DFT results

Within r2SCAN+rVV10, Bi₂TlRbCs₄ (P6̄m2, no. 187) is found to have an atomic volume of 50.3 Å^3/atom.
Within DFT (r2SCAN), a slab cut parallel to the (100) plane of Sn₂InNi₂ (~9 Å thick ({100} of the parent tetragonal lattice)) is found to have an electronic DOS in a window of about ±0.2 eV centered on the Fermi energy of 0.428 states/eV per atom.
Within DFT (r2SCAN), HfGe (Cmcm, no. 63) is found to have a degree of current spin polarization (negative when minority-spin dominated) of 0.00 %, a smallest unscreened plasma frequency for any polarisation direction of 3.39 eV, a largest principal value of the plasma frequency tensor of 4.07 eV, a ρ0λ of 21.3 10⁻¹⁶ Ω m², a ρ × λ (best axis) of 19.1 10⁻¹⁶ Ω m² and a highest ρλ among the transport axes of 27.0 10⁻¹⁶ Ω m².
Within DFT (r2SCAN), the Al 2p core level of Al₂Y₁₁Ge₈ (I4/mmm, no. 139) (reference: aluminium, in space group 225) is found to have a binding energy below the Fermi energy of 71.77 eV, a binding energy shift ΔEB of -0.93 eV, an initial-state contribution to the core-level shift of -0.91 eV and a final-state relaxation component of ΔBE of -0.02 eV.
Mg2ScNbN4 (P2/m) was studied in r2SCAN + SOC (remark: The undoped crystal's own electrons and holes change the coefficient by 10 μV/K or more up to 10¹⁸ per cm³ at 600 K and up to 10¹⁹ at 900 K, and the second set's often at heavier doping and lower temperature too. Those values, of which some even have their sign reversed, hang on the gap, and on giving electrons and holes the same relaxation time. r2SCAN usually makes a gap too narrow. HSE06 gives these bands a gap of 1.08 eV), where its relaxation-time-normalized conductivity at 300 K (undoped, third-highest principal value) equals 2.4e-05 ×10¹⁸ per Ω m s, its relaxation-time-normalized conductivity at 600 K (undoped, third-highest principal value) equals 0.015 ×10¹⁸ per Ω m s and its relaxation-time-normalized conductivity at 900 K (undoped, third-highest principal value) equals 0.16 ×10¹⁸ per Ω m s.
HfTaC2 (P4/mmm) was studied in DFT (r2SCAN), where its elastic stiffness C11 equals 571 GPa, its elastic stiffness C12 equals 176 GPa, its elastic stiffness C13 equals 123 GPa, its elastic stiffness C33 equals 649 GPa, its elastic stiffness C44 equals 203 GPa and its elastic stiffness C66 equals 253 GPa.
Fe₄BaO₇ (P6₃/m, no. 176) was studied in r2SCAN+U, where its elastic stiffness C11 equals 215 GPa, its elastic stiffness C12 equals 111 GPa, its elastic stiffness C13 equals 83.2 GPa, its elastic stiffness C33 equals 218 GPa and its elastic stiffness C44 equals 53.2 GPa.
Nitrogen at the sulfur position in CaB₄S₇ (Pmn2₁, no. 31) (at (0.24, 0.84, 0.51) on the 4b Wyckoff position) was studied in r2SCAN with HSE06 band edges (remark: further charges may be stable), where its acceptor level (0/-) above Ev equals 0.59 eV and its acceptor level (0/-) below Ec equals 3.19 eV.
Within r2SCAN+rVV10, NpCoCsSe₃ (Cmcm, no. 63) is found to have a mean Bader charge on cesium atoms of 0.80 e, a mean Bader charge on cobalt atoms of 0.56 e, a mean Bader charge on neptunium atoms of 1.82 e and a mean Bader charge on selenium atoms of -1.06 e.
Mn₇P₆O₂₄ (P1̄, no. 2) was studied in hybrid DFT (HSE06), where its computed VBM–CBM gap equals 2.01 eV.
Electron transport in C₁₄H₁₈CdO₁₂S₂ (P1̄, no. 2) was studied in r2SCAN + SOC, where its Seebeck coefficient (1e+18 cm⁻³ doping, 600 K) equals -699 μV K⁻¹, its Seebeck coefficient (1e+19 cm⁻³ doping, 600 K) equals -500 μV K⁻¹, its Seebeck coefficient (1e+20 cm⁻³ doping, 600 K) equals -302 μV K⁻¹ and its Seebeck coefficient (1e+21 cm⁻³ doping, 600 K) equals -102 μV K⁻¹.
SnPuNa₂Cl₈ (P2/m, no. 10) was studied in r2SCAN+rVV10, where its energy above the convex hull equals 94 meV per atom, its cohesive energy equals 3.54 eV atom⁻¹, its crystal density equals 3.49 g/cm3 and its spin-orbit-corrected formation energy per atom equals -1.879 eV atom⁻¹.